{"formula": "Pb (111)–Ti-terminated tetragonal perovskite-structured PbTiO3 (100) interface", "xc": "r²SCAN+rVV10", "remark": "this method failed a lab check: a work of adhesion's change between two substrates", "work of separation [J/m²]": 0.57, "work of adhesion (at most twice the metal's surface energy) [J/m²]": 0.57, "contact angle [degrees]": 77}
{"formula": "orthorhombic Ru3NbSc2", "sg": "Cmmm", "xc": "r2SCAN meta-GGA", "permittivity at 633 nm (ε1)": 9.3, "permittivity at 633 nm (ε2)": 29}
{"formula": "tetragonal Rh5Sc2P2", "sg": "P4/mmm", "xc": "r2SCAN meta-GGA", "width of hyperbolic range [eV]": 0.00, "mean interband ε2 from 800 to 2500 nm": 42}
{"formula": "tetragonal AlIn2P3", "sg": "I-4m2", "case": "temperature: 300 K", "xc": "r2SCAN meta-GGA", "frequency below which heat is carried in 100 nm grains (50%) [cm-1]": 76, "frequency below which heat is carried in 100 nm grains (90%) [cm-1]": 184}
{"formula": "tetragonal ordered LaRh2Sb0.5As1.5", "sg": "P-4m2", "xc": "r2SCAN meta-GGA", "electrons per atom (filled shells, La 5d)": 2.2, "band centre from the Fermi level (filled shells, La 5d) [eV]": -2.68, "electrons per atom (filled shells, La 4f)": 0.2, "band centre from the Fermi level (filled shells, La 4f) [eV]": -1.94, "electrons per atom (filled shells, Rh 4d)": 8.4, "band centre from the Fermi level (filled shells, Rh 4d) [eV]": -2.82}
{"formula": "cubic RuMnNbSi", "sg": "F-43m", "xc": "r2SCAN meta-GGA", "net moment [μB/atom]": 0.0}
{"formula": "β-Mn-type Mo3Al2C (110) on a cubic Mg2Sn (110) substrate", "xc": "r²SCAN+rVV10", "shortest distance across [Å]": 2.69, "interface dipole [eV]": 0.14}
{"formula": "trigonal CrInTe2", "sg": "P-3m1", "xc": "HSE06 hybrid DFT", "calculated band gap [eV]": 0.0}
{"formula": "cubic Cd2MgSc", "sg": "Fm-3m", "xc": "r2SCAN meta-GGA", "interband ε2 (0.5 eV)": 13, "interband ε2 (0.75 eV)": 20, "interband ε2 (1 eV)": 37, "interband ε2 (1.25 eV)": 28, "interband ε2 (1.5 eV)": 16, "interband ε2 (2 eV)": 12}
{"formula": "CuGaTe1.5S0.5", "sg": "I-42d", "case": "substitutionally disordered alloy", "xc": "HSE06 hybrid DFT", "calculated band gap [eV]": 1.2}
{"formula": "cinnabar-type HgSe", "sg": "P3221", "xc": "r²SCAN+rVV10", "energy of formation [eV/atom]": -0.3, "experiment": "HgSe (α, F-43m): formation enthalpy -57.011 kJ/mol (298 K)"}
{"formula": "trigonal Nb12Ti6LiC15S6", "sg": "P-31m", "xc": "r2SCAN meta-GGA", "net moment [μB/atom]": 0.0}